{"formula": "NiRhO3", "sg": "#148", "xc": "r2SCAN", "magnetic moment [μB/formula unit]": 3.0}
{"formula": "AlGeO3", "sg": "#193", "xc": "HSE06", "magnetic moment [μB per formula unit]": 0.00}
{"formula": "Al9O12(AsO4)", "sg": "#4", "xc": "r2SCAN", "magnetic moment [μB per formula unit]": 0.00}
{"formula": "Fe2Co3Ir7", "sg": "#65", "xc": "optB88-vdW", "remark": "another spin order may be lower", "total spin moment [μB/formula unit]": 7.87}
{"formula": "Ti4Rh", "sg": "#87", "xc": "PBE", "magnetic moment [μB per formula unit]": 0.00}
{"formula": "CoCu", "sg": "#187", "xc": "LDA (VWN)", "total magnetic moment [μB/formula unit]": 1.50}
{"formula": "BaSn2S5", "sg": "#227", "xc": "r2SCAN+rVV10", "total magnetic moment per formula unit [μB]": 0.00}
{"formula": "Nb2CuC", "sg": "P63/mmc", "xc": "r2SCAN", "net magnetic moment [μB/formula unit]": 0.00}
{"formula": "Ba5(O2)(PO4)3", "sg": "#176", "xc": "r2SCAN", "net moment [μB/formula unit]": 0.00}
{"formula": "Y3MnAl3Sn2", "sg": "P-62m", "xc": "optPBE-vdW", "remark": "another spin order may be lower", "total magnetic moment [μB per formula unit]": 1.65}
{"formula": "Zn2Sn2Sb3P", "sg": "C2", "xc": "r2SCAN+rVV10", "magnetic moment per formula unit [μB]": 0.00}
{"formula": "CdIn4Sb4Se", "sg": "R3m", "xc": "r2SCAN", "net moment per formula unit [μB]": 0.00}
{"formula": "AgGeF6", "sg": "#2", "xc": "r2SCAN+rVV10", "net magnetic moment [μB per formula unit]": 0.00}
{"formula": "LiBaCl3", "sg": "#74", "xc": "PBE0", "total magnetic moment [μB per formula unit]": 0.00}
{"formula": "U3P2Te2", "sg": "#199", "xc": "PBE", "net magnetic moment [μB per formula unit]": 7.97}
{"formula": "ScHf(CN2)2N", "sg": "#158", "xc": "r2SCAN+rVV10", "net moment [μB/formula unit]": 0.00}